Computed values

[HSE12s] Ti3B2O (C2/m): cell volume V (24 atoms) = 253.7 Å³, volume per atom = 10.57 Å³
[r2SCAN-L] VB2 (R-3m, rhombohedral): cell volume V (hexagonal axes) = 149.7 Å³, number of atoms in the cell = 18, volume per atom = 8.316 Å³
[r2SCAN] Rb3SbAs6 (R3, rhombohedral): cell volume V (hexagonal axes, 30 atoms) = 1229 Å³
[r2SCAN] CsAlTiO4 (F-43m, cubic): cell volume V = 552.4 Å³, number of atoms in the cell = 28, volume per atom = 19.73 Å³
[PBEsol] In2Ga3As5 (C2, monoclinic): cell volume V = 498.1 Å³, number of formula units Z = 2, volume per atom = 24.91 Å³
[PET-MAD-S 1.6 (machine-learned potential)] ordered CdGe0.5Si0.5As2 (I-4, tetragonal): cell volume V (16 atoms) = 394.0 Å³
[MACE-MPA-0 (machine-learned potential)] Ta5TiC3 (P3m1): cell volume V = 123.1 Å³, number of formula units Z = 1, volume per atom = 13.68 Å³
[r2SCAN] CaScRh4 (F-43m, cubic): cell volume V = 403.9 Å³, number of atoms in the cell = 24